Calculated properties

RPBE gives the (10-17) surface of Hf2Nb2C3 (R-3m) (slab: large) an Ead of O using RPBE of -2.55 eV.